Simulation summary

* Ca6O5F (C2/m, monoclinic): SevenNet-0 (machine-learned potential) conventional cell volume (Z = 2) 345.7 Å³
* TiWMo2Si8 (Pmmm, orthorhombic): HSE06 conventional cell volume 161.0 Å³, number of formula units Z 1
* Zr5Al3C (P63/mcm, hexagonal): r²SCAN conventional cell volume (18 atoms) 337.1 Å³
* Li12Ta3BiO16 (R3m): MACE-MPA-0 (machine-learned potential) conventional cell volume (hexagonal axes) 961.8 Å³, number of atoms in the cell 96